First-principles data

Experimentally, MnRh (tetragonal CuAu (L1_0) type, P4/mmm) has an ordered moment of 2.3 μB (for Mn, 77 K, neutron diffraction). With DFT (PBEsol), we obtain for B2 MnRh (remark: not the ground state; doubtful: the cell's symmetry or starting geometry may have kept it from a lower structure) a near-Fermi-level density of states (DOS, window half-width ≈ 0.4 eV) of 1.170 states/eV per atom and a maximum site-projected spin moment of 3.384 Bohr magnetons. Calculations on a neutral platinum self-interstitial in triclinic lanthanum platinum silicide La3PtSi3 (space group P-1, No. 2) (28-atom cell) with HSE06 hybrid DFT yield a near-Fermi-level density of states (DOS, window half-width ≈ 0.4 eV) of 0.491 states/eV per atom.